Calculated properties

Crystal, Space group, Functional, Conventional cell volume (hexagonal axes) [Å³], Number of formula units Z
manganous sulfide, "R-3m, no. 166", DFT-PBEsol, 95.64, 3